Calculated properties

We ran BEEF-vdW on Ti2SSe2Te (space group P3m1) and found that its conventional cell volume is 147.1 Å³, its number of formula units Z is 1 and its volume per atom is 24.51 Å³.
When MgBe4O5 (space group Cmc21) is calculated with DFT-r2SCAN, the conventional cell volume is 306.0 Å³ and the number of atoms in the cell is 40.
We ran vdW-DF-C09 on K2MgCdAs2 (space group P-4m2) and found that its conventional cell volume is 157.5 Å³ and its number of formula units Z is 1.
When HfZr3S8 (space group Pmmm) is calculated with DFT-PBEsol, the conventional cell volume is 236.0 Å³ and the number of formula units Z is 1.
When Y2O (space group P-3m1) is calculated with BLYP, the conventional cell volume is 64.22 Å³ and the number of atoms in the cell is 3.
We ran DFT-PBEsol on C14 Laves phase NbFe2 and found that its conventional cell volume is 148.4 Å³, its number of atoms in the cell is 12 and its volume per atom is 12.37 Å³.
When InSbSe2Te (space group R3m) is calculated with PBE+D3(BJ), the conventional cell volume (hexagonal axes) is 411.2 Å³ and the number of formula units Z is 3.
When CdZn3W4O16 (space group P2) is calculated with PET-OMAD-S+D3(BJ) (machine-learned potential), the conventional cell volume is 267.5 Å³ and the number of atoms in the cell is 24.
We ran DFT-PBEsol on Cs2PtCd (space group P-3m1) and found that its conventional cell volume is 158.6 Å³ and its number of atoms in the cell is 4.
When VPd (space group P4/nmm) is calculated with DFT-r2SCAN, the conventional cell volume is 56.56 Å³ and the number of formula units Z is 2.
We ran DFT-HSE06 on MgLa3Ru (space group Pm-3m) and found that its conventional cell volume (5 atoms) is 170.0 Å³.
When Zn2Be3Si5N10 (space group Pna2_1) is calculated with DFT-HSE06, the conventional cell volume is 724.8 Å³ and the number of formula units Z is 4.
When Ge5Se4Te (space group I4/mmm) is calculated with PET-MAD-S 1.6 (machine-learned potential), the conventional cell volume is 466.2 Å³ and the number of formula units Z is 2.
We ran r2SCAN+rVV10 on CsKNaSb (space group P-3m1) and found that its conventional cell volume (Z = 2) is 324.8 Å³.
When In2Ga4PSb5 (space group P3m1) is calculated with SevenNet-l3i5+D3(BJ) (machine-learned potential), the conventional cell volume (Z = 1) is 346.0 Å³.
When V2O5 (space group Fdd2) is calculated with r2SCAN+U, the conventional cell volume is 1017 Å³ and the number of atoms in the cell is 56.
When KBF4 (space group I-42m) is calculated with DFT-PBE, the conventional cell volume (Z = 2) is 199.6 Å³.
When GeS2-II is calculated with r2SCAN+D3(BJ), the conventional cell volume (12 atoms) is 280.0 Å³ and the volume per atom is 23.33 Å³.
We ran DFT-HSE06 on BaSc2B2O7 (space group Cmcm) and found that its conventional cell volume (48 atoms) is 655.2 Å³ and its volume per atom is 13.65 Å³.
We ran vdW-DF on AuBiNH (space group R3m) and found that its conventional cell volume (hexagonal axes) is 215.4 Å³, its number of atoms in the cell is 12 and its volume per atom is 17.95 Å³.
When La3Bi2Se (space group P-3m1) is calculated with r2SCAN+rVV10, the conventional cell volume is 200.9 Å³, the number of formula units Z is 1 and the volume per atom is 33.48 Å³.
When TiV2Ru (space group Immm) is calculated with HSE12s, the conventional cell volume is 109.1 Å³ and the number of formula units Z is 2.
We ran MS1 on WPt5 (space group P4/mmm) and found that its conventional cell volume is 89.20 Å³ and its number of formula units Z is 1.
When Li3VS4 (space group I-42m) is calculated with r2SCAN+rVV10, the conventional cell volume is 323.2 Å³ and the number of formula units Z is 2.